Calculated properties

compound, space group, method, remark, result
monoclinic Na3SrFe2(PO4)3, "C2/c, #15", r²SCAN+U, -, maximum on-site magnetic moment 3.44 μB; μ0M 0.00 T; E(lowest non-FM order) − E(FM) -4 meV per magnetic atom
orthorhombic ScCr2Co, "Pmma, #51", r²SCAN, -, maximum on-site magnetic moment 2.85 μB; μ0M 0.05 T; abs((N_↑ − N_↓)/(N_↑ + N_↓)) at EF 35 %
triclinic Ca11ZrC24, "P-1, #2", r²SCAN, -, maximum on-site magnetic moment 0.18 μB; μ0M 0.00 T; E(lowest non-FM order) − E(FM) -20 meV per magnetic atom
cubic BaPbMnTcO6, "F-43m, #216", SCAN, -, maximum on-site magnetic moment 2.23 μB; μ0M 0.00 T
monoclinic MnHf2TaN5, "Cm, #8", r²SCAN, -, maximum on-site magnetic moment 3.74 μB; μ0M 0.00 T; E(lowest non-FM order) − E(FM) -88 meV per magnetic atom
Ba4RuO5, Immm, r²SCAN, -, maximum on-site magnetic moment 1.01 μB; μ0M 0.00 T; E(lowest non-FM order) − E(FM) -55.6 meV per magnetic atom
IrP2O5, Cmcm, r²SCAN+rVV10, -, maximum on-site magnetic moment 0.35 μB; μ0M 0.00 T; E(lowest non-FM order) − E(FM) -18 meV per magnetic atom
trigonal VFe3Al2, "P-3m1, #164", r²SCAN, the magnetic order is undecided, maximum on-site magnetic moment 2.03 μB; μ0M 0.00 T; abs((N_↑ − N_↓)/(N_↑ + N_↓)) at EF 0.00 %
Co2GaAl, P4/mmm, r²SCAN, -, maximum on-site magnetic moment 0.65 μB; μ0M 0.00 T; abs((N_↑ − N_↓)/(N_↑ + N_↓)) at EF 0.00 %; E(lowest non-FM order) − E(FM) -35 meV per magnetic atom
triclinic Na2Cu5Si4O14, "P-1, #2", r²SCAN+U+rVV10, the magnetic order is undecided, maximum on-site magnetic moment 0.73 μB; μ0M 0.12 T; E(lowest non-FM order) − E(FM) -7 meV per magnetic atom
trigonal IrOF4, "P-3c1, #165", r²SCAN, the magnetic order is undecided, maximum on-site magnetic moment 1.21 μB; μ0M 0.00 T
triclinic LaSc3Si3, "P-1, #2", r²SCAN, the magnetic order is undecided, maximum on-site magnetic moment 0.17 μB; μ0M 0.02 T; abs((N_↑ − N_↓)/(N_↑ + N_↓)) at EF 9 %; E(lowest non-FM order) − E(FM) 0.0 meV per magnetic atom
monoclinic CrTiNbSe4, "Cm, #8", r²SCAN, -, maximum on-site magnetic moment 3.20 μB; μ0M 0.00 T; abs((N_↑ − N_↓)/(N_↑ + N_↓)) at EF 0.00 %; E(lowest non-FM order) − E(FM) -5 meV per magnetic atom
tetragonal HfTiRe, "P4/nmm, #129", r²SCAN, -, maximum on-site magnetic moment 0.27 μB; μ0M 0.00 T; abs((N_↑ − N_↓)/(N_↑ + N_↓)) at EF 0.00 %; E(lowest non-FM order) − E(FM) -25 meV per magnetic atom
triclinic Ni3Si4O10(O2)2, "P-1, #2", r²SCAN+U, -, maximum on-site magnetic moment 1.65 μB; μ0M 0.00 T; E(lowest non-FM order) − E(FM) -11.3 meV per magnetic atom
tetragonal CeMn2Si2, "I4/mmm, #139", r²SCAN, the magnetic order is undecided, maximum on-site magnetic moment 3.44 μB; μ0M 0.14 T; abs((N_↑ − N_↓)/(N_↑ + N_↓)) at EF 21 %; E(lowest non-FM order) − E(FM) -98 meV per magnetic atom
tetragonal AgFeBr4, "P-42c, #112", r²SCAN+U+rVV10, -, maximum on-site magnetic moment 3.88 μB; μ0M 0.00 T; E(lowest non-FM order) − E(FM) -8 meV per magnetic atom
Fe12VO4(PO4)7, P1, r²SCAN+U, -, maximum on-site magnetic moment 3.50 μB; μ0M 0.00 T; E(lowest non-FM order) − E(FM) -11 meV per magnetic atom
tetragonal ScZr2Si2, "P4/mbm, #127", r²SCAN+rVV10, the magnetic order is undecided, maximum on-site magnetic moment 0.18 μB; μ0M 0.10 T; abs((N_↑ − N_↓)/(N_↑ + N_↓)) at EF 12 %
monoclinic V5CrGa3N3, "C2/m, #12", r²SCAN, -, maximum on-site magnetic moment 2.30 μB; μ0M 0.00 T; abs((N_↑ − N_↓)/(N_↑ + N_↓)) at EF 0.00 %
Mn3AlAs3, C2221, r²SCAN+rVV10, -, maximum on-site magnetic moment 3.96 μB; μ0M 0.00 T; E(lowest non-FM order) − E(FM) -382 meV per magnetic atom
rhombohedral Sr2NiSi, "R3m, #160", r²SCAN, the magnetic order is undecided, maximum on-site magnetic moment 0.09 μB; μ0M 0.01 T; abs((N_↑ − N_↓)/(N_↑ + N_↓)) at EF 11 %; E(lowest non-FM order) − E(FM) 0.0 meV per magnetic atom
tetragonal KCoO2, "P4/nmm, #129", r²SCAN, the magnetic order is undecided, maximum on-site magnetic moment 2.59 μB; μ0M 0.00 T
SrNi7Al6O18, P-1, r²SCAN+U, the magnetic order is undecided, maximum on-site magnetic moment 1.72 μB; μ0M 0.08 T; E(lowest non-FM order) − E(FM) -25 meV per magnetic atom
ScHfN2, P63/mmc, r²SCAN, the magnetic order is undecided, maximum on-site magnetic moment 0.06 μB; μ0M 0.05 T; abs((N_↑ − N_↓)/(N_↑ + N_↓)) at EF 21 %
tetragonal K3U2O7, "I4/mmm, #139", r²SCAN, the magnetic order is undecided, maximum on-site magnetic moment 0.44 μB; μ0M 0.00 T; E(lowest non-FM order) − E(FM) -2 meV per magnetic atom
triclinic Cr2PoTe2, "P-1, #2", r²SCAN, -, maximum on-site magnetic moment 3.44 μB; μ0M 0.53 T; abs((N_↑ − N_↓)/(N_↑ + N_↓)) at EF 68 %; E(lowest non-FM order) − E(FM) 38.3 meV per magnetic atom
orthorhombic TiRu2O6, "P21212, #18", r²SCAN, -, maximum on-site magnetic moment 0.93 μB; μ0M 0.00 T; E(lowest non-FM order) − E(FM) -82 meV per magnetic atom
orthorhombic Fe2GaB2, "Cmmm, #65", r²SCAN, -, maximum on-site magnetic moment 1.57 μB; μ0M 0.77 T; abs((N_↑ − N_↓)/(N_↑ + N_↓)) at EF 37 %; E(lowest non-FM order) − E(FM) 6 meV per magnetic atom
tetragonal MnCoIr2, "P4/mmm, #123", r²SCAN, -, maximum on-site magnetic moment 3.50 μB; μ0M 0.44 T; abs((N_↑ − N_↓)/(N_↑ + N_↓)) at EF 24 %; E(lowest non-FM order) − E(FM) -169 meV per magnetic atom
MnZnSb, P21/m, r²SCAN, -, maximum on-site magnetic moment 3.66 μB; μ0M 0.00 T; abs((N_↑ − N_↓)/(N_↑ + N_↓)) at EF 0.00 %; E(lowest non-FM order) − E(FM) -20 meV per magnetic atom
tetragonal TiMnH4, "P4/mmm, #123", r²SCAN, -, maximum on-site magnetic moment 2.93 μB; μ0M 0.00 T; abs((N_↑ − N_↓)/(N_↑ + N_↓)) at EF 0.00 %; E(lowest non-FM order) − E(FM) -90 meV per magnetic atom